Computed values

CsKWO2F4 in Cm; rev-vdW-DF2; conventional cell volume 317.4 Å³; number of formula units Z 2